Y3AlO6 (R-3) by r²SCAN -> Frohlich constant for electrons 3.38, polaronic binding energy of a conduction electron 280 meV, electron polaron effective mass 3.8 m0, Fröhlich polaron coupling constant for holes 3.96, binding energy E$_{pol}$ of a hole polaron 331 meV
LiRu$_{2}$(P$_{2}$O$_{7}$)$_{2}$ (P-1, #2) by r²SCAN -> shortest P–O bond length 1.50 angstrom, shortest Ru–O bond length 1.95 angstrom, shortest Li–O bond length 2.08 angstrom